{"compound": "WMnPt6", "space_group": "P4/mmm", "method": "r2SCAN + spin-orbit coupling", "magnetic anisotropy constant K [MJ/m³]": 0.038}
{"compound": "Ni2ScYSi4", "space_group": "No. 38", "method": "r²SCAN", "real part of the relative permittivity at 633 nm": 5.9, "optical dielectric constant (imaginary part, 633 nm)": 17}
{"compound": "CuLiP3O9", "space_group": "No. 2", "method": "r2SCAN+U", "Curie–Weiss temperature [K]": 0.58}
{"compound": "Mn6AlGe", "space_group": "P4/mmm", "method": "r²SCAN", "remark": "metallic, and in good metals electrons carry most of the heat", "carrier thermal conductivity LσT at 300 K calculated with PBEsol [W/mK]": 9.4, "ratio of bulk modulus to shear modulus": 1.32, "v_l [km/s]": 5.42, "S-wave velocity V_S [km/s]": 3.33, "average elastic wave velocity v_m [km/s]": 3.67, "characteristic Debye temperature Θ [K]": 458, "κ_min [W/mK]": 1.2}
{"compound": "ZrSiSe", "space_group": "P4/nmm", "method": "r²SCAN", "shear modulus G [GPa]": 59, "elastic modulus [GPa]": 143}
{"compound": "ZnRh3", "space_group": "No. 65", "method": "r²SCAN", "avg. Bader charge (Rh) [e]": -0.18, "avg. Bader charge (Zn) [e]": 0.53}
{"compound": "monoclinic ZrO2", "space_group": "No. 14", "system": "Er-for-Zr substitution, in the growth limit that most favours this defect", "method": "r2SCAN with HSE06 band edges", "remark": "further charges may be stable", "defect formation energy E^f for a mid-gap Fermi level [eV]": -0.01}
{"compound": "Ni9Sc2La", "space_group": "No. 166", "method": "r²SCAN", "EFG V_zz (La) [×10²¹ V/m²]": 4.63, "asymmetry parameter of the electric field gradient at La": 0.00, "magnitude of the La quadrupole coupling constant [MHz]": 23.1, "highest NQR transition frequency for La [MHz]": 4.95, "EFG V_zz (Sc) [×10²¹ V/m²]": 0.69, "asymmetry parameter of the electric field gradient at Sc": 0.00}
{"compound": "VMo2WTe8", "space_group": "No. 156", "system": "neutral Te vacancy defect (site 4 of 8), supercell size: 36 atoms", "method": "BEEF-vdW", "total spin magnetic moment of the cell [μB]": 4.936, "maximum site-projected spin moment [μB]": 0.977}
{"compound": "Al7Ga2Y3", "space_group": "No. 65", "method": "r²SCAN", "bulk modulus B_0 [GPa]": 80}
{"compound": "orthorhombic VCrO4", "method": "r2SCAN+U", "shear modulus G [GPa]": 63, "elastic modulus [GPa]": 159}
{"compound": "ZnCoLa2Te", "space_group": "No. 123", "method": "r2SCAN+rVV10", "N(E_F) including spin-orbit coupling [per eV per atom]": 0.44}
{"compound": "ZrS2", "space_group": "No. 12", "method": "AM05", "remark": "doubtful: it includes the strain energy of another functional's geometry", "ΔE_f [eV per atom]": -1.42, "expt.": "ZrS2 (α, P-3m1): formation enthalpy = -577.39 kJ/mol, or -1.9948 eV/atom (298 K)"}
{"compound": "TbCsS2", "space_group": "No. 166", "method": "r2SCAN+rVV10", "one-dimensional rms displacement of Cs atoms at 0 K [Å]": 0.046, "one-dimensional rms displacement of Tb atoms at 0 K [Å]": 0.035, "one-dimensional rms displacement of S atoms at 0 K [Å]": 0.052}
{"compound": "C11H16Cl2HgN4", "space_group": "No. 2", "method": "r2SCAN+rVV10", "electron density-of-states effective mass [m₀]": 3.1, "conduction band effective density of states N_c at 300 K [cm^-3]": 1.4e+20, "E_CB2 − E_CB1 [eV]": 0.12, "effective mass of holes [m₀]": 23, "density of states effective mass of holes [m₀]": 13, "N_v at 300 K [cm^-3]": 1.1e+21}
{"compound": "Rh2O3", "space_group": "Pbcn", "system": "Cl on O's site, site 8d at 0.15 0.11 0.39", "method": "HSE06", "trap level E_t − E_v (0/+) [eV]": 2.16, "trap depth E_c − E_t (0/+) [eV]": 0.38}